monoclinic Bi<sub>14</sub>Mo<sub>5</sub>O<sub>36</sub> (C2) by r²SCAN → elastic constant (C46) 2.5 GPa
V5Ru (Cmmm) by r²SCAN → longest distance from V to its first shell of neighbours 3.010 Å
tetragonal BiInLa<sub>6</sub> (P4/mmm) by r²SCAN → permittivity at 633 nm (ε1) -11, permittivity at 633 nm (ε2) 17
tetragonal Cd<sub>2</sub>SeTe (P-4m2) by r2SCAN+rVV10 and r2SCAN (remark: signs depend on the cell's orientation) → piezoelectric stress coefficient (e15) 0.14 C/m², piezoelectric stress coefficient (e31) 0.14 C/m²
triclinic C<sub>14</sub>H<sub>14</sub>O<sub>5</sub> (P-1) by r2SCAN+rVV10 → computed least direct gap 2.24 eV
paracelsian-type Ga<sub>2</sub>O<sub>8</sub>Si<sub>2</sub>Sr, missing Si atom, 4e (0.45, 0.7, 0.06) by r2SCAN with HSE06 band edges → transition level above valence band (-1/-2) 3.32 eV, transition level below conduction band (-1/-2) 2.65 eV, transition level above valence band (-2/-3) 3.96 eV, transition level below conduction band (-2/-3) 2.01 eV, transition level above valence band (-3/-4) 4.33 eV, transition level below conduction band (-3/-4) 1.63 eV
tetragonal AsCoO<sub>4</sub> (I4<sub>1</sub>md) by r2SCAN+U → volume 8.9 Å³ per atom
Nd2Mo2O7 (I41/a) by HSE (remark: 4f levels left out) → computed band gap 0.89 eV
monoclinic Bi<sub>2</sub>CoNiO<sub>6</sub> (P2<sub>1</sub>/c) by r2SCAN+U → states at the Fermi level 0.37 per eV per atom
orthorhombic AsBaMgPSr (Cmc2<sub>1</sub>), temp. 300 K by r2SCAN+rVV10 → frequency below which heat is carried in 100 nm grains (50%) 54 cm-1, frequency below which heat is carried in 100 nm grains (90%) 175 cm-1
tetragonal H<sub>5</sub>IrSr<sub>2</sub> (I4mm) by mTASK → hole mass (harmonic mean over directions) 1.195 m_e
monoclinic GdO<sub>4</sub>Ta(0 1 0) surface (P2/c), 10.9 Å thick film by HSE (remark: doubtful: the k-points may have missed a band edge, or a crossing of bands) → surface electron affinity 2.79 eV